Simulation summary

| formula | symmetry | method | remark | result |
|---|---|---|---|---|
| ZrI4 | C2/c | r2SCAN shifted to the HSE06 gap with spin–orbit coupling | - | long-wavelength refractive index 2.37; clamped-ion dielectric permittivity ε(∞) 5.60; index of refraction n for 589 nm light 2.67; long-wavelength Δn 0.071; birefringence value (Δn) at λ = 589 nm 0.101; direct optical absorption onset E_onset at 1 μm⁻¹ 2.47 eV |
| CsCuAm2S4 | Cmcm | HSE06 | - | calculated E_gap 0.64 eV |
| MgZn3O4 | P-43m | HSE06 | - | highest principal lattice thermal conductivity at 300 K from the Peierls–Boltzmann equation with the HSE06 hybrid functional 37.59 W m⁻¹ K⁻¹ |
| Pm-3m TlBr(100) on P4/nmm NdSF(001) | - | r2SCAN+rVV10 with HSE06 band edges | 4f levels left out | valence-band offset (TlBr minus NdSF) 1.27 eV; conduction-band offset (TlBr minus NdSF) 1.07 eV |